Computed values

formula, space group, theory, lowest optical phonon at the zone centre (negative if imaginary) [cm⁻¹]
AlGa3Se6, #1, PBEsol, 47.69
dithallium sulfide, #164, HSE06, 42.30